Simulation summary

Ba3ErRu2O9 [P6_3/mmc] by r2SCAN and HSE06 => highest polar longitudinal frequency 733 cm-1
melilite-type Ba2ZnGe2O7 by DFT (r2SCAN) => highest polar longitudinal frequency 847 cm-1
BaZnAsF [P4/nmm] by DFT (r2SCAN) => highest polar longitudinal frequency 353 cm-1
YOF [Pbca] by DFT (r2SCAN) => highest polar longitudinal frequency 595 cm-1
ZnTeO4 [Pnc2] by DFT (r2SCAN) => highest polar longitudinal frequency 794 cm-1
ZnSnAsP [Cc] by DFT (r2SCAN) => highest polar longitudinal frequency 344 cm-1
SrAgZnF6 [C2/c] by r2SCAN and HSE06 => highest polar longitudinal frequency 497 cm-1
monazite-type ThSiO4 by DFT (r2SCAN) => highest polar longitudinal frequency 1057 cm-1
Au3F8 [P2_1/c] by r2SCAN+rVV10 and HSE06 => highest polar longitudinal frequency 635 cm-1
SrMn2Sb2 [P-3m1] by r2SCAN+rVV10 and HSE06 => highest polar longitudinal frequency 220 cm-1
MnP2O8 [C2/c] by r2SCAN+U and HSE06 => highest polar longitudinal frequency 1257 cm-1
In2WO6 [P42/mnm] by DFT (r2SCAN) => highest polar longitudinal frequency 762 cm-1